SnPb2TeO4Br2 in Amm2, (100)-plane biaxial strain: -1.2% by DFT-HSE06 -> largest Te–ligand distance in the first coordination shell 1.992 angstrom, strain component in the direction normal to (100) 0.480 %